According to r2SCAN with spin–orbit coupling, FeNi5Ir6 [Immm] has an orbital moments (spins along c, Fe) of 0.093 μB and an orbital moments (spins along a, Fe) of 0.091 μB. According to r2SCAN with spin–orbit coupling, RaCrF₆ [C2/m] has an orbital moments (spins along b, Cr) of -0.045 μB. At the r2SCAN with spin–orbit coupling level, TiFeNiPt [Pmmm] shows an orbital moments (spins along c, Pt) of 0.035 μB. At the r2SCAN with spin–orbit coupling level, CrMnPtZn [F4̄3m] shows an orbital moments (spins along a, Cr) of -0.008 μB, an orbital moments (spins along a, Mn) of 0.017 μB and an orbital moments (spins along a, Pt) of 0.026 μB. According to r2SCAN with spin–orbit coupling, Ti2Fe2Rh2InAl [P-4m2] has an orbital moments (spins along a, Fe) of 0.047 μB and an orbital moments (spins along a, Rh) of 0.004 μB. According to r2SCAN with spin–orbit coupling, Zr₂CoH₅ [P4/ncc] has an orbital moments (spins along c, Co) of 0.042 μB, an orbital moments (spins along a, Zr) of -0.001 μB and an orbital moments (spins along a, Co) of 0.049 μB. According to r2SCAN with spin–orbit coupling, CrHfF₆ [I4/mmm] has an orbital moments (spins along c, Cr) of -0.043 μB. At the r2SCAN with spin–orbit coupling level, MgMn2Au4Al [P4/mmm] shows an orbital moments (spins along c, Au) of 0.012 μB and an orbital moments (spins along a, Au) of 0.013 μB. At the r2SCAN with spin–orbit coupling level, NiPd₂Cu₂ [C2/m] shows an orbital moments (spins along b, Ni) of 0.068 μB. At the r2SCAN with spin–orbit coupling level, Sc₂CoPd [P4/mmm] shows an orbital moments (spins along c, Sc) of -0.004 μB, an orbital moments (spins along c, Co) of 0.042 μB, an orbital moments (spins along c, Pd) of 0.001 μB, an orbital moments (spins along a, Co) of 0.045 μB and an orbital moments (spins along a, Pd) of 0.007 μB. At the r2SCAN with spin–orbit coupling level, Cr₂NiRh₅ [I4/mmm] shows an orbital moments (spins along c, Ni) of 0.066 μB, an orbital moments (spins along a, Cr) of 0.002 μB and an orbital moments (spins along a, Ni) of 0.052 μB. At the r2SCAN with spin–orbit coupling level, La3BeVS7 [P63] shows an orbital moments (spins along c, V) of -0.031 μB. At the r2SCAN with spin–orbit coupling level, CaFeNiAs₂ [I4̄m2] shows an orbital moments (spins along c, Ni) of 0.001 μB. At the r2SCAN with spin–orbit coupling level, LaPtCrO₆ [P3̄1c] shows an orbital moments (spins along c, Pt) of 0.030 μB, an orbital moments (spins along c, Cr) of -0.115 μB, an orbital moments (spins along c, O) of 0.005 μB, an orbital moments (spins along [1 −1 0], Pt) of 0.035 μB, an orbital moments (spins along [1 −1 0], Cr) of -0.054 μB and an orbital moments (spins along [1 −1 0], O) of 0.005 μB. At the r2SCAN with spin–orbit coupling level, CoMnSeO6 [C2/c] shows an orbital moments (spins along b, Co) of 0.004 μB. According to r2SCAN with spin–orbit coupling, FeRhIr₆ [P4/mmm] has an orbital moments (spins along c, Rh) of -0.001 μB and an orbital moments (spins along a, Rh) of 0.022 μB. According to r2SCAN with spin–orbit coupling, CsHgMoCl6 [P312] has an orbital moments (spins along [120], Mo) of -0.056 μB. At the r2SCAN with spin–orbit coupling level, Ti₆CoZn [I4/mmm] shows an orbital moments (spins along c, Co) of 0.049 μB and an orbital moments (spins along [1 −1 0], Co) of 0.049 μB. According to r2SCAN with spin–orbit coupling, Cs2NaCrBr6 [P-3m1] has an orbital moments (spins along [110], Cr) of 0.014 μB and an orbital moments (spins along [110], Br) of 0.002 μB. At the r2SCAN with spin–orbit coupling level, Sc₂MnIr₃Si₄ [P4̄m2] shows an orbital moments (spins along a, Sc) of 0.001 μB and an orbital moments (spins along a, Mn) of 0.054 μB. According to r2SCAN with spin–orbit coupling, TiV2Ga [P42/mmc] has an orbital moments (spins along c, V) of -0.019 μB and an orbital moments (spins along a, V) of -0.018 μB. According to r2SCAN with spin–orbit coupling, Co2NiIr3 [Cmmm] has an orbital moments (spins along b, Ni) of -0.011 μB. At the r2SCAN with spin–orbit coupling level, Na₂GaCrF₈ [Cmmm] shows an orbital moments (spins along b, Cr) of -0.027 μB and an orbital moments (spins along a, Cr) of -0.029 μB. According to r2SCAN with spin–orbit coupling, ScFeCo₄ [F4̄3m] has an orbital moments (spins along a, Sc) of -0.016 μB, an orbital moments (spins along a, Fe) of 0.075 μB and an orbital moments (spins along a, Co) of 0.087 μB.